First-principles data

WB2 (tungsten boride) (R-3m, No. 166); DFT (LDA); unit cell volume (hexagonal axes, Z = 6) 160.3 Å³
La-Co-Sn compound La3CoSn (P-1, No. 2); DFT-r2SCAN; volume of the unit cell 284.0 Å³; number of atoms in the cell 10
Mg14AlSb (magnesium aluminum antimonide) (P-6m2, No. 187); PET-MAD-S 1.6 (machine-learned potential); unit-cell volume (16 atoms) 355.9 Å³
α-Zr2N2S; DFT-r2SCAN; volume of the conventional unit cell 73.03 Å³; number of atoms in the cell 5
IrAgTe4 (P21/c); DFT-PBEsol; cell volume V (Z = 2) 292.6 Å³
OF2 (Aea2); r2SCAN+rVV10; cell volume V (12 atoms) 166.0 Å³; volume per atom 13.83 Å³
AgTi8O12(SO4)7 (P1); DFT-r2SCAN; cell volume V 747.0 Å³; number of atoms in the cell 56; volume per atom 13.34 Å³
D03 Fe3Ga; SevenNet-l3i5 (machine-learned potential); unit cell volume (16 atoms) 190.9 Å³; volume per atom 11.93 Å³
ordered MgS0.25Te0.75 (Cm, No. 8); PET-OMAD-S (machine-learned potential); cell volume 483.9 Å³; number of atoms in the cell 16
YTiNb26V26C54 (P-3m1); DFT-PBEsol; conventional cell volume (Z = 1) 1079 Å³
AgTlTe (silver thallium telluride) (P4/nmm, No. 129); MACE-MPA-0 (machine-learned potential); conventional cell volume 180.6 Å³; number of atoms in the cell 6
BaSr4Ta2Nb2O15 (P3m1, No. 156); DFT-PBEsol; cell volume 320.9 Å³; number of atoms in the cell 24